DFT results

crystal; space group; method; mean distance from the Al site to its 4 nearest neighbours [Å]
In3AlSbPAs2; Cm; r2SCAN; 2.498